Calculated properties

Compound  Symmetry  Case  Method  Remark  Only stable charge [e]
zincblende gallium monoarsenide  F-43m  N dopant on an As site (N_As)  hybrid DFT (HSE06)  shallow levels aren't counted  0
wurtzite GaN  P63mc  Y on Ga's site  hybrid DFT (HSE06)  shallow levels aren't counted  0
wurtzite ZnO  P63mc  Cl on O's site next to Na on Zn's site  hybrid DFT (HSE06)  shallow levels aren't counted  0
romarchite (tin(II) oxide)  -  K dopant on a Sn site (K_Sn)  hybrid DFT (HSE06)  shallow levels aren't counted  -1